Simulation summary

[r2SCAN] Sc3NiRh2Sn3 (P-62m): unscreened plasma frequency = 3.15 eV, root-mean-square Fermi velocity = 4.97 ×10⁵ m/s, product of resistivity and mean free path = 26.3 ×10⁻¹⁶ Ω m², ħω_p,min = 2.08 eV, Drude plasma energy (maximum over directions) = 4.59 eV, best-axis ρλ = 14.2 ×10⁻¹⁶ Ω m²
[r²SCAN+rVV10] Cu1 Sb1 Te1 (Pnma): unscreened plasma frequency = 0.50 eV, root-mean-square Fermi velocity = 3.05 ×10⁵ m/s, product of resistivity and mean free path = 624 ×10⁻¹⁶ Ω m², ħω_p,min = 0.37 eV, Drude plasma energy (maximum over directions) = 0.63 eV, best-axis ρλ = 427 ×10⁻¹⁶ Ω m²
[r2SCAN] Ge2 In3 Mn1 Sc3 (P-62m): unscreened plasma frequency = 1.77 eV, root-mean-square Fermi velocity = 2.34 ×10⁵ m/s, product of resistivity and mean free path = 40.4 ×10⁻¹⁶ Ω m², ħω_p,min = 1.66 eV, Drude plasma energy (maximum over directions) = 1.96 eV, best-axis ρλ = 30.7 ×10⁻¹⁶ Ω m²
[r2SCAN] As1 Sb2 Sc6 Se3 (C2/m): unscreened plasma frequency = 3.29 eV, root-mean-square Fermi velocity = 4.63 ×10⁵ m/s, product of resistivity and mean free path = 22.3 ×10⁻¹⁶ Ω m², ħω_p,min = 2.90 eV, Drude plasma energy (maximum over directions) = 3.49 eV, best-axis ρλ = 19.9 ×10⁻¹⁶ Ω m²
[r2SCAN] Mg2PtGe2 (C2/m): unscreened plasma frequency = 4.60 eV, root-mean-square Fermi velocity = 7.30 ×10⁵ m/s, product of resistivity and mean free path = 18.3 ×10⁻¹⁶ Ω m², ħω_p,min = 3.14 eV, Drude plasma energy (maximum over directions) = 5.67 eV, best-axis ρλ = 12.8 ×10⁻¹⁶ Ω m²
[r2SCAN] Ga7 Mg12 Sr2 (P-3): unscreened plasma frequency = 3.53 eV, root-mean-square Fermi velocity = 4.66 ×10⁵ m/s, product of resistivity and mean free path = 20.2 ×10⁻¹⁶ Ω m², ħω_p,min = 2.76 eV, Drude plasma energy (maximum over directions) = 4.71 eV, best-axis ρλ = 12.5 ×10⁻¹⁶ Ω m²
[r2SCAN] Al1 W1 (P4/nmm): unscreened plasma frequency = 4.57 eV, root-mean-square Fermi velocity = 5.59 ×10⁵ m/s, product of resistivity and mean free path = 14.0 ×10⁻¹⁶ Ω m², ħω_p,min = 2.99 eV, Drude plasma energy (maximum over directions) = 5.18 eV, best-axis ρλ = 11.0 ×10⁻¹⁶ Ω m²
[r2SCAN] Al1 Ca6 Ga5 (Cmmm): unscreened plasma frequency = 5.90 eV, root-mean-square Fermi velocity = 8.71 ×10⁵ m/s, product of resistivity and mean free path = 12.7 ×10⁻¹⁶ Ω m², ħω_p,min = 5.67 eV, Drude plasma energy (maximum over directions) = 6.08 eV, best-axis ρλ = 12.0 ×10⁻¹⁶ Ω m²
[r2SCAN] Fe1 Mo5 Nb6 (Immm): unscreened plasma frequency = 4.71 eV, root-mean-square Fermi velocity = 4.95 ×10⁵ m/s, product of resistivity and mean free path = 12.0 ×10⁻¹⁶ Ω m², ħω_p,min = 4.09 eV, Drude plasma energy (maximum over directions) = 5.38 eV, best-axis ρλ = 9.63 ×10⁻¹⁶ Ω m²
[r2SCAN] Co2 Fe8 Si1 (C2/m): unscreened plasma frequency = 4.64 eV, root-mean-square Fermi velocity = 4.53 ×10⁵ m/s, product of resistivity and mean free path = 12.7 ×10⁻¹⁶ Ω m², ħω_p,min = 4.55 eV, Drude plasma energy (maximum over directions) = 4.74 eV, best-axis ρλ = 11.8 ×10⁻¹⁶ Ω m²
[r2SCAN] CsCl-type YbPd: unscreened plasma frequency = 3.28 eV, root-mean-square Fermi velocity = 1.61 ×10⁵ m/s, product of resistivity and mean free path = 15.3 ×10⁻¹⁶ Ω m²
[r2SCAN] Ag1 Rh1 Sc4 (F-43m): unscreened plasma frequency = 1.03 eV, root-mean-square Fermi velocity = 1.03 ×10⁵ m/s, product of resistivity and mean free path = 54.8 ×10⁻¹⁶ Ω m²
[r2SCAN] Au1 Hf1 (P4/nmm): unscreened plasma frequency = 4.48 eV, root-mean-square Fermi velocity = 5.66 ×10⁵ m/s, product of resistivity and mean free path = 14.8 ×10⁻¹⁶ Ω m², ħω_p,min = 3.71 eV, Drude plasma energy (maximum over directions) = 4.82 eV, best-axis ρλ = 12.5 ×10⁻¹⁶ Ω m²
[r2SCAN] Ir1 Mg6 Zn5 (P2/m): unscreened plasma frequency = 5.36 eV, root-mean-square Fermi velocity = 8.25 ×10⁵ m/s, product of resistivity and mean free path = 14.9 ×10⁻¹⁶ Ω m², ħω_p,min = 4.13 eV, Drude plasma energy (maximum over directions) = 5.88 eV, best-axis ρλ = 12.3 ×10⁻¹⁶ Ω m²
[r2SCAN] NiAs-type MnSb (P63/mmc): unscreened plasma frequency = 4.88 eV, root-mean-square Fermi velocity = 6.92 ×10⁵ m/s, product of resistivity and mean free path = 15.8 ×10⁻¹⁶ Ω m², ħω_p,min = 4.82 eV, Drude plasma energy (maximum over directions) = 5.00 eV, best-axis ρλ = 14.3 ×10⁻¹⁶ Ω m²
[r2SCAN] Co1 Ni1 Sc1 Zn1 (F-43m): unscreened plasma frequency = 3.69 eV, root-mean-square Fermi velocity = 4.83 ×10⁵ m/s, product of resistivity and mean free path = 18.6 ×10⁻¹⁶ Ω m²